Computed values

Crystal	Symmetry	Theory	Result
LiBaBO3	#14	r2SCAN	hole effective mass along b 2.0 m0; hole effective mass at 13° from the c* axis 2.5 m0; effective mass of holes at 13° to the a-axis 24 m0
cesium samarium yttrium sulfide (Cs2SmYS4)	#10	r²SCAN+rVV10	hole effective mass along b 0.71 m0; m*h,a 0.72 m0; out-of-plane hole effective mass (⊥ ab) 4.3 m0
Eu2BiVO6	Cmc21	r2SCAN	hole mass parallel to the c-axis 7.9 m0; hole effective mass along b 19 m0; m*h,a 19 m0
potassium thallium iodide (K4TlI5)	#87	r²SCAN+rVV10	effective hole mass parallel to the ab plane 14 m0; hole mass parallel to the c-axis 0.32 m0
rubidium copper plutonium bromide (Rb2CuPuBr6)	#12	r²SCAN+rVV10	hole mass parallel to the c-axis 6.7 m0
C8H16Br2CuN8O2	#14	r²SCAN+rVV10	effective hole mass mh along the reciprocal axis a* 5.8 m0; hole mass parallel to the c-axis 10 m0; hole effective mass along b 13 m0
Na4Zr3S8	R-3m	r2SCAN	effective hole mass parallel to the ab plane 0.95 m0
thorium americium oxide (Th3AmO8)	#166	r2SCAN	effective hole mass parallel to the ab plane 2.4 m0
KLiS2O7	P-1	r2SCAN	hole mass 4° off the bc-plane normal 3.6 m0; effective mass of holes at 2° to the b-axis 24 m0
RhSe6Cl3	R-3c	r²SCAN+rVV10	effective hole mass parallel to the ab plane 1.8 m0; hole mass parallel to the c-axis 1.6 m0
C8H8Cu2N8	#14	r²SCAN+rVV10	hole mass parallel to the c-axis 1.9 m0; hole effective mass along b 9.9 m0; effective hole mass mh along the reciprocal axis a* 36 m0
LuSeF	#62	r2SCAN	hole effective mass along b 0.34 m0; m*h,a 1.1 m0; hole mass parallel to the c-axis 2.7 m0
sodium calcium thorium selenide (Na2CaThSe4)	#10	r²SCAN+rVV10	mh* at 13° from [101] 0.89 m0; mh* at 13° from [10−1] 3.1 m0; hole effective mass along b 3.2 m0
ZrS4Cl6	#2	r²SCAN+rVV10	mh* at 20° from [01−1] 0.87 m0; mh* at 19° from [1−10] 3.3 m0; mh* at 10° from [101] 16 m0
C8H9F8N4NiSb	P4/nmm	r²SCAN+rVV10	effective hole mass parallel to the ab plane 15 m0
C12H14B2F8N2	#14	r²SCAN+rVV10	m*h,a 2.1 m0; hole effective mass along b 7.4 m0